At the DFT-r2SCAN level, Li6Y(BO3)3 [P21/c] shows a ΔEf of -2.7 eV atom⁻¹.
According to DFT-r2SCAN, Nb14WIn [P4/mmm] has a ΔEf of 0.0 eV atom⁻¹.